We ran DFT (r2SCAN) on ordered In0.25Al0.75N [Cm, No. 8] and found that its electron effective mass m* is 0.27 m₀.

When lead magnesium selenide (Pb3MgSe4) [R-3m, No. 166] (+1.5% [1-100] uniaxial strain) is calculated with DFT (PBEsol) (remark: doubtful: the gap is so narrow that the bands may be inverted), the electron effective mass m* is 0.21 m₀.

We ran r²SCAN+rVV10 on C14H12F2N6O2S [P-1, No. 2] and found that its electron effective mass m* is 7.80 m₀.

We ran DFT (r2SCAN) on potassium neptunium vanadium oxide (KNpVO6) [C2, No. 5] and found that its electron effective mass m* is 6.00 m₀.

When rubidium potassium cobalt bromide (RbKCoBr4) [P21/m, No. 11] is calculated with r²SCAN+U+rVV10, the electron effective mass m* is 37.00 m₀.

We ran DFT (r2SCAN) on Tl2MnSiTe4 [I-42m, No. 121] and found that its electron effective mass m* is 0.43 m₀.

We ran DFT (r2SCAN) on RbInH2 [Cmcm] and found that its electron effective mass m* is 0.14 m₀.

We ran r²SCAN+rVV10 on In4SnSe4 [Pa-3] and found that its electron effective mass m* is 0.15 m₀.

When lithium neptunium tin chloride (Li2NpSnCl8) [P-1, No. 2] is calculated with r²SCAN+rVV10, the electron effective mass m* is 36.00 m₀.

When SiC2N4 [Pn-3m, No. 224] is calculated with WC (remark: doubtful), the electron effective mass m* is 1.29 m₀.

We ran DFT (PBEsol) on NaAsTi2O6 [C2/m, No. 12] and found that its electron effective mass m* is 1.37 m₀.

We ran r²SCAN+U on cobalt vanadium oxide (CoV3O8) [P1, No. 1] and found that its electron effective mass m* is 13.00 m₀.

We ran DFT (r2SCAN) on gallium aluminum selenide (GaAlSe3) [R3c, No. 161] and found that its electron effective mass m* is 0.08 m₀.

When K4CdBi2 intermetallic [R-3m, No. 166] is calculated with DFT (r2SCAN), the electron effective mass m* is 0.20 m₀.

We ran hybrid DFT (HSE06) on Sr2GeS3 [C2/c, No. 15] (lattice fixed to that of Sr2SnS3) and found that its electron effective mass m* is 0.71 m₀.

We ran DFT (r2SCAN) on thallium calcium bismuth oxide (TlCaBiO4) [Imma, No. 74] and found that its electron effective mass m* is 0.88 m₀.